DFT results

Task: estimate the DFT-r2SCAN result for CGaSc$_{2}$Zr (P4/mmm, tetragonal).
Answer: a 4.442 Å, unit cell dimension c 4.523 Å, crystal density 4.891 g/cc, nearest-neighbor distance averaged over all atoms 2.413 Å and average nearest-neighbor distance around Ga (CN = 12) 3.160 Å